Calculated properties

Q: What does r2SCAN+rVV10 give for BBi (space group P-1)?
A: The volume of the unit cell is 509.0 Å³ and the number of atoms in the cell is 24.

Q: What does revPBE+D3 give for CeSi (space group Pnma)?
A: The volume of the unit cell is 175.7 Å³ and the number of formula units Z is 4.

Task: estimate the r2SCAN result for Ca2Co3NiB4 (space group C222).
Answer: volume of the unit cell (20 atoms) 246.8 Å³ and volume per atom 12.34 Å³

Task: estimate the r2SCAN result for InAlN2 (space group R3m).
Answer: volume of the unit cell (hexagonal axes) 155.1 Å³ and number of formula units Z 3

Task: estimate the PBEsol result for YHfIrZn (space group F-43m).
Answer: volume of the unit cell 299.6 Å³, number of atoms in the cell 16 and volume per atom 18.72 Å³

Task: estimate the r2SCAN result for Cs3RbSe2 (space group Fmmm).
Answer: volume of the unit cell 2330 Å³, number of formula units Z 8 and volume per atom 48.54 Å³

Task: estimate the PBE result for R8 Ge.
Answer: volume of the unit cell (hexagonal axes) 518.6 Å³ and number of atoms in the cell 24

Task: estimate the PBEsol result for Cs2SeBr6 (space group Fm-3m).
Answer: volume of the unit cell (Z = 4) 1217 Å³